Computed values

According to r²SCAN, HfPZr(10-10) [P6_3mc] has a surface energy per unit area of 1.5 J m-2.
According to GGA-PBE, orthorhombic Br3CsPb(010) (6.8 Å film) (remark: doubtful: it includes the strain energy of another functional's geometry) has a surface energy per unit area of 0.2 J m-2.
At the PET-OMAD-S (machine-learned potential) level, rutile O2W(100) [P4_2/mnm] (7.5 Å film) shows a surface energy per unit area of 1.7 J m-2.
At the r²SCAN level, AuGa(210) [Pnma] shows a surface energy per unit area of 0.8 J m-2.
According to GGA-PBEsol, HfO4Sn(100) [Cmmm] (16.9 Å film) has a surface energy per unit area of 1.1 J m-2.
At the r²SCAN level, monoclinic CoSb2(001) (8.6 Å film) (remark: doubtful: it includes the strain energy of another functional's geometry) shows a surface energy per unit area of 0.9 J m-2.
According to SevenNet-0 (machine-learned potential), the (111) surface of cuprite-type Ag2O [Pn-3m] (8.0 Å film) has a surface energy per unit area of 0.5 J m-2.
At the r²SCAN level, AlO4Sb(110) [I4_1md] shows a surface energy per unit area of 1.5 J m-2.
According to GGA-PBE, Cu3Au-type Cu3Pd(111) has a surface energy per unit area of 1.3 J m-2.
According to r²SCAN, α-AlH4Na(114) has a surface energy per unit area of 0.2 J m-2.
At the GGA-PBE level, the (11-20) surface of layered LiMoO2 [R-3m] (6.9 Å film) (remark: doubtful: it includes the strain energy of another functional's geometry) shows a surface energy per unit area of 1.5 J m-2.
According to r²SCAN, Ge2IrNiPd2(010) [P2_1/m] (5.7 Å film) has a surface energy per unit area of 1.7 J m-2.